{"compound": "CsNbBr3Cl3", "space_group": "R3m", "method": "r2SCAN+rVV10", "mean Bader charge (Cs) [e]": 0.87, "mean Bader charge (Nb) [e]": 2.33, "mean Bader charge (Br) [e]": -0.50, "mean Bader charge (Cl) [e]": -0.56}
{"compound": "SmCdB5O10", "space_group": "P21/c", "method": "DFT-r2SCAN", "mean Bader charge (Sm) [e]": 2.32, "mean Bader charge (Cd) [e]": 1.41, "mean Bader charge (B) [e]": 2.43, "mean Bader charge (O) [e]": -1.59}
{"compound": "RbHgSb", "space_group": "P63/mmc", "method": "r2SCAN+rVV10", "mean Bader charge (Rb) [e]": 0.77, "mean Bader charge (Hg) [e]": -0.29, "mean Bader charge (Sb) [e]": -0.48}
{"compound": "Cu15InAl4", "space_group": "P4/mmm", "method": "DFT-r2SCAN", "mean Bader charge (Cu) [e]": -0.45, "mean Bader charge (In) [e]": 0.36, "mean Bader charge (Al) [e]": 1.59}
{"compound": "Rb2ZnSnBr6", "space_group": "R-3", "method": "r2SCAN+rVV10", "mean Bader charge (Rb) [e]": 0.87, "mean Bader charge (Zn) [e]": 1.08, "mean Bader charge (Sn) [e]": 1.21, "mean Bader charge (Br) [e]": -0.67}
{"compound": "La2AgC2", "space_group": "C2/c", "method": "DFT-r2SCAN", "mean Bader charge (La) [e]": 1.60, "mean Bader charge (Ag) [e]": -0.98, "mean Bader charge (C) [e]": -1.11}
{"compound": "Cu3Mo2O10", "space_group": "P21/c", "method": "DFT-r2SCAN", "mean Bader charge (Cu) [e]": 1.36, "mean Bader charge (Mo) [e]": 2.73, "mean Bader charge (O) [e]": -0.95}
{"compound": "Ba2Pd2Al3", "space_group": "C2/m", "method": "DFT-r2SCAN", "mean Bader charge (Ba) [e]": 1.09, "mean Bader charge (Pd) [e]": -2.31, "mean Bader charge (Al) [e]": 0.81}
{"compound": "CaCu9Al4", "space_group": "I4/mcm", "method": "DFT-r2SCAN", "mean Bader charge (Ca) [e]": 1.44, "mean Bader charge (Cu) [e]": -0.81, "mean Bader charge (Al) [e]": 1.46}
{"compound": "EuY3", "space_group": "Imm2", "method": "DFT-r2SCAN", "mean Bader charge (Eu) [e]": 0.46, "mean Bader charge (Y) [e]": -0.13}
{"compound": "Co4ZnAl5", "space_group": "P4/mmm", "method": "DFT-r2SCAN", "mean Bader charge (Co) [e]": -2.12, "mean Bader charge (Zn) [e]": -0.84, "mean Bader charge (Al) [e]": 1.86}
{"compound": "Dy4Te3S4", "space_group": "C2/m", "method": "r2SCAN+rVV10", "mean Bader charge (Dy) [e]": 1.90, "mean Bader charge (Te) [e]": -0.81, "mean Bader charge (S) [e]": -1.30}
{"compound": "Fr4CmO4", "space_group": "C2/m", "method": "r2SCAN+rVV10", "mean Bader charge (Fr) [e]": 0.77, "mean Bader charge (Cm) [e]": 2.20, "mean Bader charge (O) [e]": -1.32}
{"compound": "Mn2BrF3", "space_group": "P-3m1", "method": "r2SCAN+U+rVV10", "mean Bader charge (Mn) [e]": 1.58, "mean Bader charge (Br) [e]": -0.65, "mean Bader charge (F) [e]": -0.83}
{"compound": "Ca2Pd3Al9", "space_group": "C2/c", "method": "DFT-r2SCAN", "mean Bader charge (Ca) [e]": 1.27, "mean Bader charge (Pd) [e]": -3.49, "mean Bader charge (Al) [e]": 0.88}
{"compound": "Y2Pd2O7", "space_group": "Fd-3m", "method": "DFT-r2SCAN", "mean Bader charge (Y) [e]": 2.27, "mean Bader charge (Pd) [e]": 1.53, "mean Bader charge (O) [e]": -1.08}